First-principles data

## monoclinic Na2AgBiS4 in P2, #3
AM05 results
remark: doubtful: it includes the strain energy of another functional's geometry
E − E(I-4 ordering): -102.5 meV/atom